First-principles data

- Ba3InSe4Br in I4/mcm: r2SCAN+rVV10 distance to the next valence band 0.07 eV